PBE+U gives Rb3NiF5 (space group No. 127) a unit-cell volume (Z = 2) of 365.9 Å³.
MACE-MPA-0 (machine-learned potential) gives BiIn3O6 (space group No. 146) a unit-cell volume (hexagonal axes) of 422.3 Å³, a number of atoms in the cell of 30 and a volume per atom of 14.08 Å³.
r²SCAN gives YMg4Rh5 (space group No. 123) a cell volume of 157.9 Å³, a number of formula units Z of 1 and a volume per atom of 15.79 Å³.
PET-OMat-S (machine-learned potential) predicts that IrCo4 (space group No. 139) has a conventional cell volume (10 atoms) of 117.0 Å³.
r²SCAN gives Mg10Pd9Au2 (space group No. 107) a volume of the conventional unit cell of 671.2 Å³, a number of atoms in the cell of 42 and a volume per atom of 15.98 Å³.
r²SCAN predicts that corundum-type Ti2O3 (space group No. 167) has a cell volume V (hexagonal axes, Z = 6) of 309.3 Å³.
PBE+D3(BJ) gives cubic BaSnO3 (space group Pm-3m) a cell volume (Z = 1) of 73.72 Å³.
GGA-PBE predicts that CuNiO2 (space group No. 47) has a volume of the conventional unit cell of 37.53 Å³ and a number of atoms in the cell of 4.
GGA-PBEsol gives ScNi3Ru3P4 (space group No. 6) a unit cell volume (Z = 1) of 139.0 Å³.
GGA-PBEsol predicts that NiAu2 (space group No. 63) (remark: doubtful: it relaxed to a cell whose proportions differ from the given one's by over 8%) has a unit cell volume of 178.0 Å³ and a number of atoms in the cell of 12.
MACE-MPA-0 (machine-learned potential) predicts that Pd4Cu (space group No. 139) has a cell volume V of 148.6 Å³ and a number of atoms in the cell of 10.
GFN1-xTB (tight binding) predicts that AgCl (space group No. 186) has a unit cell volume of 110.7 Å³ and a number of atoms in the cell of 4.
MACE-MPA-0 (machine-learned potential) gives In4Sn4BiSb3 (space group No. 156) a unit-cell volume (Z = 1) of 364.8 Å³.
r²SCAN predicts that MgSc4S5 (space group I4/m) has a unit cell volume (20 atoms) of 353.6 Å³ and a volume per atom of 17.68 Å³.
GGA-PBEsol gives LuOs3B2 (space group P6/mmm) a unit cell volume (Z = 1) of 77.70 Å³.
r²SCAN gives Zr3TiPd4Sn4 (space group P-43m) a unit cell volume of 252.3 Å³ and a number of atoms in the cell of 12.
r²SCAN gives AgCr2F7 (space group No. 2) a volume of the unit cell of 282.4 Å³, a number of atoms in the cell of 20 and a volume per atom of 14.12 Å³.
PET-MAD-S 1.6+D3(BJ) (machine-learned potential) gives Be2Cd2Se3Te (space group No. 5) a unit-cell volume of 369.9 Å³ and a number of formula units Z of 2.
SevenNet-0 (machine-learned potential) gives Hf4Ta2In5 (space group No. 15) a conventional cell volume of 966.3 Å³ and a number of atoms in the cell of 44.
r2SCAN+rVV10 gives half-Heusler YNiSb a unit cell volume of 250.8 Å³ and a number of atoms in the cell of 12.
r2SCAN+U gives BaLaV2O6 (space group No. 3) a cell volume (40 atoms) of 485.6 Å³.
GGA-PBEsol predicts that MgIn2S4 (space group No. 111) has a unit cell volume (7 atoms) of 172.3 Å³.
r²SCAN gives LiScMgPt (space group No. 129) a unit cell volume of 138.6 Å³, a number of formula units Z of 2 and a volume per atom of 17.32 Å³.
r²SCAN gives LaPt8As2 (space group No. 12) a volume of the conventional unit cell (22 atoms) of 381.0 Å³.
r²SCAN predicts that Li2B2Se5 (space group C2/c) has a unit cell volume of 669.2 Å³ and a number of formula units Z of 4.
GGA-PBEsol predicts that Ba3SrTa2O9 (space group No. 164) has a unit-cell volume of 231.7 Å³ and a number of formula units Z of 1.
PET-MAD-S 1.6 (machine-learned potential) gives Ir2CuZn (space group P4mm) a cell volume V (Z = 1) of 53.55 Å³ and a volume per atom of 13.39 Å³.
GGA-PBE predicts that NdAlO3 (space group No. 167) has a unit cell volume (hexagonal axes, Z = 6) of 323.4 Å³.
r²SCAN predicts that BaMgO2 (space group No. 166) has a cell volume (hexagonal axes) of 176.8 Å³ and a number of atoms in the cell of 12.
r²SCAN predicts that L12 Pd3Sn (space group No. 221) has a unit cell volume of 64.20 Å³ and a number of formula units Z of 1.
GFN1-xTB (tight binding) predicts that Ga6P5As (space group No. 5) has a volume of the conventional unit cell (24 atoms) of 545.3 Å³.
PET-OMAD-S (machine-learned potential) predicts that LiAgGa2Sn2Se8 (space group No. 44) has a cell volume V (28 atoms) of 659.3 Å³.